Computed values

formula	symmetry	system	method	result	lab value
K2PtAt6	Fm-3m, no. 225	-	r2SCAN+rVV10	crystallographic density D_x 6.89 g/cm^3; DOS at E_F 0.143 per eV per atom	-
ThSnB	P63/mmc, no. 194	-	GGA-PBE	crystallographic density D_x 9.65 g/cm^3; energy relative to competing phases 597 meV per atom; cohesive energy 5.22 eV atom⁻¹; DOS at E_F 0.79 per eV per atom	-
NaSi2BO6	C2, no. 5	-	r²SCAN	crystallographic density D_x 2.62 g/cm^3; energy relative to competing phases 33 meV per atom; cohesive energy 6.14 eV atom⁻¹	-
RbF	Amm2, no. 38	-	r2SCAN+rVV10	crystallographic density D_x 4.45 g/cm^3; energy relative to competing phases 39 meV per atom; cohesive energy 3.74 eV atom⁻¹	RbF (NaCl structure, Fm-3m): density = 3.844 g/cm³ (298 K, X-ray density, X-ray diffraction), cohesive energy = 3.8 eV per atom
LuPaO4	R-3m	-	r²SCAN	crystallographic density D_x 10.27 g/cm^3; energy relative to competing phases 18 meV per atom; cohesive energy 7.64 eV atom⁻¹	-
Li2MgGe	F-43m, no. 216	-	GGA-PBE	crystallographic density D_x 2.74 g/cm^3; cohesive energy 2.45 eV atom⁻¹; DOS at E_F 0.04 per eV per atom	-
NbCoGe	P63mc, no. 186	non-spin-polarized	r²SCAN	crystallographic density D_x 8.56 g/cm^3; cohesive energy 5.41 eV atom⁻¹; DOS at E_F 0.15 per eV per atom	-
CaLuNi8B2	P6/mmm, no. 191	-	r²SCAN	crystallographic density D_x 8.18 g/cm^3; energy relative to competing phases 1 meV per atom; cohesive energy 5.05 eV atom⁻¹; DOS at E_F 0.36 per eV per atom	-
LiNi2FeO4	I4/mmm	-	r2SCAN+U	crystallographic density D_x 5.65 g/cm^3; energy relative to competing phases 7 meV per atom	-
Hf3TiB8	P6/mmm, no. 191	-	GGA-PBEsol	crystallographic density D_x 9.828 g/cm^3; average nearest-neighbor distance 2.007 Å; unit-cell edge length a 6.201 Å; unit cell dimension c 3.399 Å; average distance from Ti to its 12 nearest neighbors 2.451 Å; average distance from Hf to its 12 nearest neighbors 2.474 Å	-
RbCdSb	P63/mmc	-	r²SCAN	crystallographic density D_x 4.72 g/cm^3; cohesive energy 1.97 eV atom⁻¹	-
SrCeGa4	P6/mmm	-	r²SCAN	crystallographic density D_x 5.78 g/cm^3; energy relative to competing phases -14 meV per atom; cohesive energy 3.54 eV atom⁻¹; DOS at E_F 0.40 per eV per atom	-
RbFeSeBr2	Pbcm, no. 57	-	r2SCAN+rVV10	crystallographic density D_x 3.95 g/cm^3; energy relative to competing phases 52 meV per atom; cohesive energy 3.36 eV atom⁻¹	-
MnIr2Al4	Immm, no. 71	-	r²SCAN	crystallographic density D_x 8.77 g/cm^3; energy relative to competing phases 192 meV per atom; cohesive energy 5.14 eV atom⁻¹; DOS at E_F 0.36 per eV per atom	-
Hf3Se2Br6	P2/m	-	rev-vdW-DF2	crystallographic density D_x 6.46 g/cm^3; energy relative to competing phases 101 meV per atom; DOS at E_F 0.34 per eV per atom	-
CuZr4S8	R-3m, no. 166	non-spin-polarized	r²SCAN	crystallographic density D_x 4.08 g/cm^3; cohesive energy 5.46 eV atom⁻¹; DOS at E_F 0.327 per eV per atom	-
YNi2Ga3	P6/mmm, no. 191	-	r²SCAN	crystallographic density D_x 7.44 g/cm^3; energy relative to competing phases 7 meV per atom; cohesive energy 4.26 eV atom⁻¹; DOS at E_F 0.38 per eV per atom	-
Mn2Th4Sb3N4	I4/mmm, no. 139	-	r²SCAN	crystallographic density D_x 8.52 g/cm^3; energy relative to competing phases 5 meV per atom; cohesive energy 5.83 eV atom⁻¹; DOS at E_F 0.16 per eV per atom	-
CaIr2As2	P4/nmm, no. 129	-	r2SCAN+rVV10	crystallographic density D_x 10.70 g/cm^3; cohesive energy 5.36 eV atom⁻¹; DOS at E_F 0.343 per eV per atom	-
beta-Si3N4	-	-	r²SCAN	crystallographic density D_x 3.20 g/cm^3; energy relative to competing phases -500 meV per atom; cohesive energy 6.02 eV atom⁻¹	density = 3.2 g/cm³ (β, whisker); Si3N4 (hexagonal): cohesive energy = 5.93 eV per atom (atomization energy from thermochemical data at 298 K)
CsLiAu2S2	Cmme	-	GGA-PBEsol	crystallographic density D_x 6.68 g/cm^3	-
Na2SiO3	Cmc21, no. 36	-	r2SCAN+rVV10	crystallographic density D_x 2.68 g/cm^3; energy relative to competing phases -52 meV per atom; cohesive energy 5.19 eV atom⁻¹	density = 2.61 g/cm³ (orthorhombic, 293 K)
TiV2GeSi	I4/mmm, no. 139	-	r²SCAN	crystallographic density D_x 5.94 g/cm^3; cohesive energy 5.03 eV atom⁻¹; DOS at E_F 0.42 per eV per atom	-
Rb3ZrF7	P4/mbm, no. 127	-	r²SCAN	crystallographic density D_x 3.84 g/cm^3; energy relative to competing phases 32 meV per atom; cohesive energy 4.79 eV atom⁻¹	-